DFT results

Bi1 In2 O8 Sb1 (Cmmm) by DFT-r2SCAN -> average vibrational frequency of the bismuth atoms 155 cm^-1, average vibrational frequency of the indium atoms 176 cm^-1, average vibrational frequency of the antimony atoms 230 cm^-1, average vibrational frequency of the oxygen atoms 437 cm^-1
S4 Se1 Te2 Y4 (C2/m) by r2SCAN+rVV10 -> average vibrational frequency of the yttrium atoms 143 cm^-1, average vibrational frequency of the tellurium atoms 97 cm^-1, average vibrational frequency of the selenium atoms 110 cm^-1, average vibrational frequency of the sulfur atoms 245 cm^-1
Cu3 Mn4 O12 Sr1 (Im-3) by r2SCAN+U -> average vibrational frequency of the strontium atoms 186 cm^-1, average vibrational frequency of the copper atoms 217 cm^-1, average vibrational frequency of the manganese atoms 314 cm^-1, average vibrational frequency of the oxygen atoms 453 cm^-1
Ag1 F6 Pt1 (P-1) by DFT-r2SCAN -> average vibrational frequency of the silver atoms 131 cm^-1, average vibrational frequency of the platinum atoms 189 cm^-1, average vibrational frequency of the fluorine atoms 315 cm^-1
Ca2 In1 Mn1 O5 (P21) by r2SCAN+U -> average vibrational frequency of the calcium atoms 213 cm^-1, average vibrational frequency of the manganese atoms 266 cm^-1, average vibrational frequency of the indium atoms 177 cm^-1, average vibrational frequency of the oxygen atoms 392 cm^-1
kukharenkoite Ba2Ce(CO3)3F by r2SCAN+U -> average vibrational frequency of the barium atoms 101 cm^-1, average vibrational frequency of the cerium atoms 131 cm^-1, average vibrational frequency of the carbon atoms 1008 cm^-1, average vibrational frequency of the oxygen atoms 489 cm^-1, average vibrational frequency of the fluorine atoms 218 cm^-1
CaSO4·2H2O gypsum by r2SCAN+rVV10 -> average vibrational frequency of the calcium atoms 217 cm^-1, average vibrational frequency of the hydrogen atoms 1671 cm^-1, average vibrational frequency of the sulfur atoms 688 cm^-1, average vibrational frequency of the oxygen atoms 462 cm^-1
Ni3Cr2O8 (C2221) by r2SCAN+U -> average vibrational frequency of the nickel atoms 218 cm^-1, average vibrational frequency of the chromium atoms 383 cm^-1, average vibrational frequency of the oxygen atoms 445 cm^-1